DFT results

According to r2SCAN, the zirconium tin oxide ZrSnO<sub>4</sub> [I-4m2, #119] has an effective mass of holes in the a–b plane of 4.3 mₑ and a m<sub>h</sub>* (∥ c) of 5.0 mₑ.